DFT-r2SCAN run on CaPbAlTaO6 [R3] finished: net spin moment = 0.00 μ_B/atom